First-principles data

DFT-r2SCAN run on LaY2Ag [P4/mmm, no. 123] finished: single-crystal elastic constant C11 = 74.9 GPa, single-crystal elastic constant C12 = 19.5 GPa, single-crystal elastic constant C13 = 36.1 GPa, single-crystal elastic constant C33 = 58.1 GPa, single-crystal elastic constant C44 = 35.0 GPa, single-crystal elastic constant C66 = 22.6 GPa